DFT results

When tetragonal MoWRe$_{2}$O$_{12}$ in P4mm is calculated with DFT (PBEsol), the unit cell volume is 214.3 Å³, the number of formula units Z is 1 and the volume per atom is 13.39 Å³.
When monoclinic Be$_{3}$K$_{2}$SiAs$_{4}$ in Cm is calculated with r2SCAN+rVV10, the unit cell volume is 403.6 Å³ and the number of atoms in the cell is 20.